Calculated properties

When amorphous Al1O1.29N0.14 on InGaAs2 is calculated with dielectric-dependent PBE0 (remark: a learned potential made the glass; this method failed its lab check), the calculated insulator bandgap E_g is 6.480 eV.